Computed values

Sr2YPd4Sn3 (space group P-4m2) / r2SCAN meta-GGA / λ_dip (reflectance) 500 nm / dip reflectivity R_dip 42 %
ScMgZn10 (space group Pmmm) / r2SCAN meta-GGA / λ_dip (reflectance) 650 nm / dip reflectivity R_dip 59 %
ScZrC (space group P21/c) / r2SCAN meta-GGA / λ_dip (reflectance) 430 nm / dip reflectivity R_dip 29 %
Dy6Zn23 (space group Fm-3m) / r2SCAN meta-GGA / λ_dip (reflectance) 480 nm / dip reflectivity R_dip 56 %
NaLuPd6O8 (space group Pm-3) / r2SCAN meta-GGA / λ_dip (reflectance) 550 nm / dip reflectivity R_dip 30 %
In2Ga3 (space group R-3m) / r2SCAN meta-GGA / λ_dip (reflectance) 570 nm / dip reflectivity R_dip 82 %
CoPdAs (space group P4/nmm) / r2SCAN meta-GGA / λ_dip (reflectance) 400 nm / dip reflectivity R_dip 43 %
Mg2Sn2Bi (space group P21/m) / r2SCAN+rVV10 / λ_dip (reflectance) 420 nm / dip reflectivity R_dip 52 %
Y5Al3C4 (space group P4/mbm) / r2SCAN meta-GGA / λ_dip (reflectance) 400 nm / dip reflectivity R_dip 35 %
Zr11Sb18 (space group I-42d) / r2SCAN meta-GGA / λ_dip (reflectance) 650 nm / dip reflectivity R_dip 47 %
CaUP2 (space group R-3m) / r2SCAN meta-GGA / λ_dip (reflectance) 540 nm / dip reflectivity R_dip 33 %
CuAgIn2 (space group Imm2) / r2SCAN meta-GGA / λ_dip (reflectance) 640 nm / dip reflectivity R_dip 71 %
TiNbMoZn (space group P4mm) / r2SCAN meta-GGA / λ_dip (reflectance) 530 nm / dip reflectivity R_dip 53 %
Cu2NiSn (space group Pmmn) / r2SCAN meta-GGA / λ_dip (reflectance) 550 nm / dip reflectivity R_dip 43 %
SrMgPt2Zn2 (space group P-3m1) / r2SCAN meta-GGA / λ_dip (reflectance) 620 nm / dip reflectivity R_dip 56 %
HfZrMoCu (space group F-43m) / r2SCAN meta-GGA / λ_dip (reflectance) 440 nm / dip reflectivity R_dip 43 %